Crystal & Symmetry & System & Theory & Result \\
\hline
MgCdO2 & Pmmn & - & DFT (r2SCAN) & E$_f$ -2.1 eV/atom \\
Zn$_3$PdZr$_{12}$ & P4/mmm & - & DFT (r2SCAN) & imaginary part of the interband dielectric function at 3 eV 12; imaginary part of the interband dielectric function at 5 eV 6.4 \\
SnTiBa$_2$O$_6$ & P4/mmm & strained +3.6% in shear between [001] and [110] & PBEsol0 & theoretical lowest direct band-gap energy E$_{dir}$ 5.189 eV \\
NiSeO$_2$ & P1 & - & hybrid DFT (HSE06) & theoretical bandgap 2.8 eV \\
InPt$_3$ & P6$_3$/mmc & - & DFT (r2SCAN) & Pt 5d orbital occupancy per atom 9.0; DOS-weighted average of E − E$_F$ over occupied Pt 5d states -3.11 eV; In 5s orbital occupancy per atom 1.1; DOS-weighted average of E − E$_F$ over occupied In 5s states -6.70 eV; In 5p orbital occupancy per atom 2.1; DOS-weighted average of E − E$_F$ over occupied In 5p states -4.53 eV \\
half-Heusler TiRhSb & F-43m & at 600 K & DFT (r2SCAN) & cubic anharmonicity of the forces at classical thermal amplitudes as a percentage of the harmonic term 20; four-phonon share of heat-carrying phonon scattering in per cent 8; coherences' conductivity κ$_C$ as a percentage of total lattice thermal conductivity 1 \\
TaSe$_2$ & Fmm2 & - & r2SCAN+rVV10 & average electron effective mass 1.70 mₑ \\
SnP$_2$O$_3$Cl$_8$ & P-1 & (010) face, Cl termination above Cl, Cl and Cl, from the bulk band edges & hybrid DFT (HSE06) & surface ionization energy 8.3 eV \\
BiSbTe3 & R3m & - & hybrid DFT (HSE06) & theoretical E$_g$^dir 0.65 eV \\
YAgTeS & R-3m & (10-11) surface, ending in Te over Ag & r2SCAN+rVV10 & specific surface energy 0.7 J m⁻² \\
La$_4$Se$_2$Cl$_3$ & P-3m1 & - & r2SCAN+rVV10 & energy cost of exfoliation per unit area (ΔE$_{exf}$) 14.0 meV/Å^2; energy per atom required to isolate a layer from the bulk 24 meV per atom; exfoliation energy E$_{exf}$ referenced to a more stable stacking sequence 15.8 meV/Å^2; single-layer electronic density of states at the Fermi energy 0.45 per eV per atom; work function W of the 2D sheet 3.67 eV \\
Pt$_3$Cr$_5$ & Cmmm & - & DFT (r2SCAN) & σ$_{abs}$/V for a small spherical nanoparticle in water at λ = 400–700 nm 10 μm²/μm³; σ$_{abs}$/V for a small spherical nanoparticle in water at λ = 700–1350 nm 4.6 μm²/μm³ \\